| compound | space group | theory | result | observed |
|---|---|---|---|---|
| grattarolaite (Fe3O3(PO4)) | R3m | r2SCAN+U | energy above hull 6 meV/atom; density 4.03 g/cm³ | density = 4.06 g/cm³ (single crystal, 298 K, X-ray diffraction) |
| FeMoTe2 | P3m1 | r2SCAN+rVV10 | energy above hull 174 meV/atom; cohesive energy 4.04 eV/atom; density 7.28 g/cm³; formation energy with spin-orbit coupling -0.047 eV/atom | - |
| CsLi2I3 | #115 | r2SCAN+rVV10 | energy above hull 5 meV/atom; cohesive energy 2.90 eV/atom; density 3.96 g/cm³; formation energy with spin-orbit coupling -1.491 eV/atom | - |
| CsMgCl3·6H2O | #15 | DFT-r2SCAN | energy above hull 0.0 meV/atom; cohesive energy 3.57 eV/atom; density 2.00 g/cm³ | - |